Computed values

PBEsol run on LaSc2In3N6 (P3m1, #156) finished: volume of the unit cell (12 atoms) = 154.6 Å³, volume per atom = 12.88 Å³